At the r²SCAN level, hexagonal KAg<sub>2</sub>In<sub>3</sub> intermetallic in P6/mmm shows a K<sub>0</sub> of 44 GPa.
According to r²SCAN, tetragonal BaSrCa<sub>2</sub>Pd intermetallic in P4/mmm has a K<sub>0</sub> of 22 GPa.
According to LDA, cubic K<sub>2</sub>YO<sub>6</sub>I in Fm-3m has a K<sub>0</sub> of 131 GPa.
According to r²SCAN, Ti5Ge3 in I4/mcm has a K<sub>0</sub> of 133 GPa.
According to r2SCAN+U, tetragonal iron molybdenum fluoride (FeMoF<sub>6</sub>) in P4<sub>1</sub>22 has a K<sub>0</sub> of 49 GPa.
According to r²SCAN, orthorhombic ZnAlGeN<sub>3</sub> in C222 has a K<sub>0</sub> of 198 GPa.
At the r2SCAN+rVV10 level, LaSiTe3 in R-3 shows a K<sub>0</sub> of 21 GPa.
According to r²SCAN, YV2Ga4 in I4/mmm has a K<sub>0</sub> of 101 GPa.